First-principles data

[r2SCAN+rVV10] TiW3 (space group Immm), on the lattice of TiCr3: calculated E_gap = 0.00 eV
[r2SCAN+rVV10] La2MgBi (space group #123): spectral position of the reflectivity minimum = 700 nm, dip reflectivity R_dip = 50 %